Within r2SCAN, monoclinic RbCdPO₄ [P2₁/m, No. 11] is found to have a minimum P–O interatomic distance of 1.54 angstrom, a minimum Cd–O interatomic distance of 2.29 angstrom and a minimum Rb–O interatomic distance of 2.79 angstrom. Within r2SCAN, trigonal BaGeTeO₆ [P-31c, No. 163] is found to have a number of 5s electrons per tellurium atom in filled states of 0.7, a barycentre of the filled part of the Te 5s band referenced to the valence band edge Ev of -9.01 eV, a number of 5p electrons per tellurium atom in filled states of 1.3, a barycentre of the filled part of the Te 5p band referenced to the valence band edge Ev of -4.64 eV, a number of 2p electrons per oxygen atom in filled states of 5.1 and a barycentre of the filled part of the O 2p band referenced to the valence band edge Ev of -1.86 eV.